Calculated properties

Q: What does HISS give for FeGa₂Al₆ in P6̄2m, #189?
A: The volume of the unit cell is 139.8 Å³, the number of atoms in the cell is 9 and the volume per atom is 15.53 Å³.

Q: What does LDA+U give for Au₃PSe₄ in I4̄2m, #121?
A: The volume of the unit cell is 373.1 Å³, the number of formula units Z is 2 and the volume per atom is 23.32 Å³.

Task: estimate the PET-MAD-S 1.6 (machine-learned potential) result for wurtzite indium antimonide.
Answer: unit cell volume 139.9 Å³, number of formula units Z 2 and volume per atom 34.97 Å³

Task: estimate the MACE-MPA-0 (machine-learned potential) result for YSc2InN in P4/mmm.
Answer: unit cell volume (5 atoms) 97.46 Å³

Q: What does r2SCAN give for Sr4H3F5 in P-43m?
A: The volume of the unit cell (12 atoms) is 196.1 Å³.

Q: What does r2SCAN give for Cd₁₁In in I4₁/amd, #141?
A: The unit-cell volume (Z = 4) is 1116 Å³.

Task: estimate the r2SCAN result for BiW₂S₄Cl₃ in P312, #149.
Answer: unit cell volume 489.4 Å³ and number of atoms in the cell 20

Q: What does r2SCAN give for Tb₂Ir₃Ge₅ in Ibam, #72?
A: The unit cell volume is 717.6 Å³ and the number of atoms in the cell is 40.